DFT results

According to r²SCAN, monoclinic TiDyO3Cl [C2/m, monoclinic] has a strongest infrared line wavenumber of 353 cm-1, a band strength A of the most intense IR absorption of 1434 km/mol, a total integrated IR intensity of 6629 km/mol and a maximum polar-mode LO frequency ω_LO of 815 cm-1.
At the r²SCAN level, Sc6Ru5Al [Immm] shows an unscreened intraband plasma energy of 4.00 eV, a lowest unscreened intraband plasma energy over electric-field directions of 3.61 eV, a lowest volume plasmon energy E_p of 12.83 eV, a fraction of incident sunlight absorbed by an opaque specimen of 42 %, a daylight transmittance of a 10 nm film of 32 % and a hyperbolic bandwidth of 0.00 eV.
At the HSE level, monoclinic Hg6CdZnTe8 [Pm, monoclinic] (remark: doubtful: it includes the strain energy of another functional's geometry) shows an excess enthalpy over a mechanical mixture of Pmn21 CdHg3Te4 and Pmn21 ZnHg3Te4 of 1.781 meV atom⁻¹.
At the HSE level, In2Ga2AsSbP2 [Pm] (remark: without LO-TO splitting) shows a top zone-centre optical mode of 358 cm-1.
According to r2SCAN and r2SCAN+rVV10, cubic ordered Mg0.25Cd0.75Te [P-43m, cubic] (remark: signs depend on the cell's orientation) has an electro-optic tensor element r41 of -4.58 pm/V.
At the the study of a defect in HSE06 (with r2SCAN's lattice and size correction) level, an Ag interstitial defect (Ag_i) in orthorhombic TiTm2O5 [Pnma, orthorhombic] (remark: 4f levels left out) shows a donor level below the CBM (HSE06) of 1.11 eV, a defect acceptor charge transition level (CTL) relative to E_V from the HSE06 hybrid functional of 4.16 eV and an ionisation energy of the defect's deepest level with respect to the nearer band edge (HSE06) of 1.11 eV.
According to WC, 4H-zinc sulfide (uniaxially strained by +0.8% along [0001]) has a ΔE vs. the undeformed cell of 0.521 meV atom⁻¹ and a stress along the uniaxial loading direction (positive for tension) of 1.043 GPa.
According to r²SCAN, rhombohedral ZrSnB2O6 [R-3, rhombohedral] has an average net Bader charge per Zr atom of 2.76 e, an average net Bader charge per Sn atom of 1.56 e, an average net Bader charge per B atom of 2.42 e and an average net Bader charge per O atom of -1.53 e.
According to HSE, TlAg2GaS4 [I-4] has a calculated minimum direct energy gap of 1.17 eV, a calculated electronic band gap E_g with SOC included of 1.18 eV and a calculated direct band gap with SOC of 1.18 eV.
According to r2SCAN+U, tetragonal Np2BaNa2O7 [I4/mmm, tetragonal] has an E_hull of 50 meV atom⁻¹ and a crystallographic density D_x of 6.81 g cm⁻³.
According to r2SCAN+rVV10, triclinic Ag2BaSiSe3S [P1, triclinic] has a vibrational free energy F_vib at T = 50 K of 27 meV atom⁻¹, a vibrational free energy F_vib at T = 100 K of 21 meV atom⁻¹, a vibrational free energy F_vib at T = 298 K of -43 meV atom⁻¹, a vibrational free energy F_vib at T = 600 K of -198 meV atom⁻¹ and a vibrational free energy F_vib at T = 1000 K of -464 meV atom⁻¹.
According to r²SCAN, monoclinic ZnCuF5 [C2/c, monoclinic] has a compression modulus of 85 GPa.
At the r²SCAN level, monoclinic RhMnAs6 [C2/m, monoclinic] shows a DOS at the Fermi level of 0.30 per eV per atom.
At the HSE level, Co4Se4BrCl3 [P1] (remark: doubtful: it includes the strain energy of another functional's geometry) shows an excess enthalpy over a mechanical mixture of C2/m CoSeBr and C2/m CoSeCl of 0.927 meV atom⁻¹.
According to r²SCAN, the (10-10) surface plane of hexagonal Bi3NiLa5 [P-62m, hexagonal] has a surface formation energy of 0.68 J m-2.
According to r²SCAN, Ca2YPt4Ga3 [P-4m2] has an unscreened intraband plasma energy of 3.25 eV, a lowest unscreened intraband plasma energy over electric-field directions of 2.95 eV, a lowest volume plasmon energy E_p of 12.95 eV, a negative of the ratio of the real to the imaginary part of the permittivity at 633 nm of 0.48, a fraction of incident sunlight absorbed by an opaque specimen of 41 % and a daylight transmittance of a 10 nm film of 38 %.
According to r2SCAN+DMFT at 600 K with a fixed double counting, Heusler FeCo2Si (double counting: fixed, bands: r2scan, kelvin: 600) has a spectral weight on magnetic ions normalised to the total at the poorer edge of the DMFT energy gap, assigned 0 if there is no gap or a broad band sets it of 0.00 % and an average long-lived magnetic moment of the Fe atoms from DMFT of 2.47 μB.
According to MVS, cubic TaPb2ScO6 [Fm-3m, cubic] (at 12 GPa) has a hole effective mass (harmonic mean over directions) of 0.431 m0.
According to r2SCAN+rVV10, monoclinic FeRbSe2 [C2/c, monoclinic] (calculated at 300 K) has a median group velocity v_g of the heat carriers in the most thermally resistive direction of 1.1 km s⁻¹ and a κ-weighted median phonon lifetime for transport along the least conductive direction of 5.9 ps.
According to HSE, a neutral H interstitial in YGa2Sb [P4/mmm] (32-atom cell, from the pure elements) (remark: doubtful: it includes the strain energy of another functional's geometry) has an E_form of 1.19 eV.
According to r2SCAN+U+rVV10, rhombohedral CaNiC2O6 [R-3, rhombohedral] has a compression modulus of 114 GPa.
According to r²SCAN, Ni2Zn2Ge [P-3m1] has a shear modulus μ of 62 GPa and a Young's modulus (Y) of 161 GPa.
According to r2SCAN with HSE06 band edges, an Y-on-Ta antisite defect (YTa) in orthorhombic TaY3O7 [C222_1, orthorhombic] (in the growth limit that most favours this defect) has an E_form (E_F at midgap) of -0.20 eV.
According to HSE, monoclinic AlKRb2O3 [C2/m, monoclinic] has a calculated energy band gap of 4.37 eV.
At the r2SCAN+U shifted to the HSE06 gap level, tetragonal TaMnCuO6 [P4_2nm, tetragonal] shows a refractive index at 589 nm (E ⊥ c) of 3.71 and a refractive index at 589 nm for light polarized along c of 3.42.
According to r²SCAN, trigonal Ga2AgY3 [P-3m1, trigonal] has an electron occupation of the 4p subshell per gallium atom of 2.4 and an occupied Ga 4p band centre relative to E_F of -1.89 eV.
According to MS2, substitutional Se on the S site (SeS) in trigonal SnPb2STe2 [P-3m1, trigonal] (1 in every 4 substituted) (remark: doubtful: it includes the strain energy of another functional's geometry) has a substitution energy E_sub of -0.04 eV.
According to HSE, monoclinic Ti12O25 [Cm, monoclinic] has a magnetic moment per atom of 0.00 μB/atom.
According to r²SCAN, triclinic Al3Au6La [P1, triclinic] has a Drude plasma frequency of 3.91 eV, an rms band velocity at the Fermi level of 6.17 ×10⁵ m/s, a bulk resistivity × electron mean free path of 21.1 ×10⁻¹⁶ Ω m², a minimum plasma frequency of 3.24 eV, a max. plasma freq. of 4.41 eV and a resistivity × MFP along the best axis of 16.4 ×10⁻¹⁶ Ω m².
At the HSE level, orthorhombic La3AsSe6 [Cmc2_1, orthorhombic] shows a calculated energy band gap of 2.04 eV.
At the r2SCAN+rVV10 level, monoclinic HgCu2SiTe2Se2 [C2, monoclinic] shows a single-crystal elastic constant C46 of 0.0 GPa.
At the r2SCAN+rVV10 with HSE06 band edges level, rhombohedral ZnPtF6(01-12) with an orthorhombic KO(111) overlayer shows a valence-band edge of KO above that of ZnPtF6 of 2.31 eV and a conduction-band edge of KO above that of ZnPtF6 of 2.28 eV.